{"compound": "NpCaLi2Se4", "space_group": "P2/m", "method": "r2SCAN shifted to the HSE06 gap", "theoretical onset energy in excess of the band gap Eg [eV]": 0.29, "optical absorption edge at 10 μm⁻¹ (direct transitions only) [eV]": 2.70, "α_dir(589 nm) [per μm]": 0.00, "ideal solar conversion efficiency of a 0.5 micron thick PV cell without phonon-assisted absorption [%]": 15.3}